Computed values

Calculations on a (10-11) slab of CGe3Ho5 (P63/mcm) (terminated by a half layer of C over Ho) with r²SCAN yield a tensile surface stress averaged over directions of 0.7 N/m. With r2SCAN+U, we obtain for a (0 1 0) slab of InO6V2 (P-1) (terminated by O over V) a tensile surface stress averaged over directions of 3.3 N/m. Calculations on a (1 0 0) slab of C2NiSc (P4/nmm) (terminated by C2NiSc over C2NiSc) with r²SCAN yield a tensile surface stress averaged over directions of 1.3 N/m. Calculations on a (11-20) slab of MnNa6Te4 (P63mc) (terminated by Na (out of NaTe) over Te (out of NaTe) and Na) with r2SCAN+rVV10 yield a tensile surface stress averaged over directions of 0.0 N/m.